{"compound": "ordered K0.5Na1.5CuP", "space_group": "Pm, monoclinic", "method": "r²SCAN", "formation enthalpy [eV/atom]": -0.43}
{"compound": "In3 Rh4 Sn1", "space_group": "I4/mmm, tetragonal", "method": "r²SCAN", "imaginary part of the dielectric constant due to interband transitions at 0.5 eV": 24, "imaginary part of the dielectric constant due to interband transitions at 0.75 eV": 14, "imaginary part of the dielectric constant due to interband transitions at 1 eV": 14, "imaginary part of the dielectric constant due to interband transitions at 1.25 eV": 13, "imaginary part of the dielectric constant due to interband transitions at 1.5 eV": 12, "imaginary part of the dielectric constant due to interband transitions at 2 eV": 14}
{"compound": "Ag1 La2 O4", "space_group": "P21/c, monoclinic", "method": "r²SCAN", "ρ_calc [g cm⁻³]": 6.87, "energy above the convex hull of competing phases [meV per atom]": 200, "E_coh [eV/atom]": 5.68}
{"compound": "KBe2(BO3)F2", "space_group": "R-3c", "system": "at 300 K", "method": "r²SCAN", "frequency at 90% cumulative lattice thermal conductivity [cm⁻¹]": 591}